r2SCAN+rVV10 with HSE06 band edges predicts that F on Te's site in Ag2Al2TeSe3 [C2] has a PL band width W(300 K) for electron capture by the 0 state of 0.34 eV.

r2SCAN+rVV10 with HSE06 band edges gives the As_Sn defect in chalcopyrite MgSnAs2 a FWHM at 300 K of the luminescence from hole capture by a centre of charge 0 of 0.23 eV.

r2SCAN+rVV10 with HSE06 band edges gives the V_I defect in TaI2Cl3 [P-1, no. 2] (Wyckoff position 2i (0.5, 0.61, 0.35)) (remark: further charges may be stable) a FWHM at 300 K of the luminescence from hole capture by a centre of charge 0 of 0.27 eV.

r2SCAN with HSE06 band edges predicts that N on O's site in La4Al2O9 [P21/c] (site 4e at 0.06 0.74 0.88) has a PL band width W(300 K) for electron capture by the 0 state of 0.68 eV.

r2SCAN with HSE06 band edges predicts that the La_Ca defect in Ca2MgWO6 [P21/c, no. 14] (remark: further charges may be stable) has a FWHM at 300 K of the luminescence from hole capture by a centre of charge 0 of 0.67 eV.

r2SCAN with HSE06 band edges predicts that S vacancy in Ag2Al2SeS3 [C2] (site 4c at 0.25 0.27 0.7) has a FWHM at 300 K of the luminescence from hole capture by a centre of charge -1 of 0.33 eV.

DD-RSH-CAM predicts that interstitial Ag in anatase TiO2 [I41/amd] (remark: further charges may be stable) has a FWHM at 300 K of the luminescence from hole capture by a centre of charge +1 of 0.69 eV.

r2SCAN with HSE06 band edges gives the V_N defect in BaSi7N10 [Pc, no. 7] (Wyckoff site 2a, x = 0.22, y = 0.16, z = 0.34) (remark: further charges may be stable) a FWHM at 300 K of the luminescence from hole capture by a centre of charge 0 of 0.67 eV.

r2SCAN with HSE06 band edges predicts that Nb on Zr's site in Sr2Zr3O8 [C2/m] (site 4h at 0 0.26 0.5) (remark: further charges may be stable) has a FWHM at 300 K of the luminescence from hole capture by a centre of charge 0 of 0.73 eV.

r2SCAN with HSE06 band edges gives the V_O defect in AlGeO3 [P-31m, no. 162] a PL band width W(300 K) for electron capture by the +1 state of 0.72 eV.

r2SCAN with HSE06 band edges predicts that Zr on Y's site in X2-Y2SiO5 [C2/c] (site 8f at 0.14 0.12 0.84) has a FWHM at 300 K of the luminescence from hole capture by a centre of charge 0 of 0.74 eV.

r2SCAN with HSE06 band edges predicts that the V_O defect in Sr4Hf3SnO12 [P-1, no. 2] (Wyckoff position 2i (0.43, 0.51, 0.75)) (remark: further charges may be stable) has a FWHM at 300 K of the luminescence from hole capture by a centre of charge 0 of 0.68 eV.